| compound | space group | theory | result |
|---|---|---|---|
| O3 Sb2 | Cmc2_1 | the Bethe-Salpeter equation (on r²SCAN's bands) | Bethe-Salpeter binding energy Eb of the first singlet exciton 0.330 eV; energy of the first bright exciton relative to the lowest singlet exciton 0.000 meV; total oscillator strength of the lowest bright exciton 0.76 per nm³; first bright exciton's oscillator strength in its most strongly absorbed polarisation 2.3 per nm³ |
| KMgRhF6 | P312 | the Bethe-Salpeter equation (on r²SCAN's bands) | Bethe-Salpeter binding energy Eb of the first singlet exciton 5.089 eV; energy difference ΔE between the first non-dark singlet state and the lowest singlet state 3736 meV; exciton singlet–triplet splitting 607.8 meV |
| Ag1 Cr2 Li3 O8 | C2/m | the Bethe-Salpeter equation (on r²SCAN's bands) | Bethe-Salpeter binding energy Eb of the first singlet exciton 0.834 eV; energy of the first bright exciton relative to the lowest singlet exciton 0.000 meV; total oscillator strength of the lowest bright exciton 0.20 per nm³; first bright exciton's oscillator strength in its most strongly absorbed polarisation 0.6 per nm³; exciton singlet–triplet splitting 202.2 meV |
| ordered Cs0.5Rb0.5CuO | Amm2 | the Bethe-Salpeter equation (on r²SCAN's bands) | Bethe-Salpeter binding energy Eb of the first singlet exciton 0.636 eV; exciton singlet–triplet splitting 112.4 meV |